Simulation summary

NbV$_3$W (C2/m) by r²SCAN -> energy of formation 0.0 eV/atom
Li$_2$LaIrH$_8$ (P$\bar{3}$) by r²SCAN -> hole mass (in the ab plane) 0.40 m_e, hole mass (along c) 6.0 m_e
Y8P3NSe4 (R-3m) by r²SCAN -> permittivity at 633 nm (ε1) 1.7, permittivity at 633 nm (ε2) 3.1
YPd (Cmcm) by r²SCAN -> plasma frequency 4.76 eV, rms Fermi velocity 5.49 ×10⁵ m/s, resistivity times mean free path 12.4 ×10⁻¹⁶ Ω m², lowest plasma frequency 3.63 eV, highest plasma frequency 5.78 eV, resistivity times mean free path along best axis 8.72 ×10⁻¹⁶ Ω m²
NdAgSn (P63mc) by r²SCAN -> unscreened plasma energy of free electrons 1.61 eV, least unscreened plasma energy over polarisations 1.11 eV, lowest plasmon 12.62 eV, sunlight absorbed by an opaque piece 49 %, daylight through a 10 nm film 22 %, width of hyperbolic range 0.00 eV
Pt$_7$ZnGe$_2$ (I4/mmm) by r²SCAN -> bulk modulus 210 GPa
HfNbMoS$_6$ (R3) by rVV10 (remark: not the ground state) -> density of states within about 0.2 eV of the Fermi level 0.576 states/eV per atom, spin polarisation near the Fermi level 4.90 %, elastic constant C11 46.51 GPa, elastic constant C12 71.81 GPa, elastic constant C13 14.43 GPa, elastic constant C33 53.04 GPa
YbMgSn (P$\bar{6}$2m) by r²SCAN -> absorption of a small sphere in water (400 to 700 nm) 11 μm²/μm³, absorption of a small sphere in water (700 to 1350 nm) 3.1 μm²/μm³
L12 NbZn3 (Pm-3m) by PET-OMAD-S (machine-learned potential) (remark: without LO-TO splitting) -> top optical phonon 247 cm-1
CsInBi (P4/nmm) by r2SCAN+rVV10 -> volume 42 Å³/atom
zinc-blende GaBi (F-43m) by the RPA on formation and cohesion (on r2SCAN's orbitals) -> formation energy by the RPA 0.00 eV per atom, cohesive energy by the RPA 2.62 eV per atom
Pna21 MgSiN2(010) on Cmc21 Si2N2O(110) by r2SCAN+rVV10 -> work of separation 4.22 J/m², shortest distance across 1.68 Å, interface dipole -0.159 eV